Simulation summary

MACE-MPA-0 (machine-learned potential) predicts that CaCoNiGe2 [#131] has a unit cell volume (Z = 2) of 165.0 Å³.
PBEsol gives CdSn2Se2Te [#156] a unit cell volume of 159.1 Å³, a number of atoms in the cell of 6 and a volume per atom of 26.52 Å³.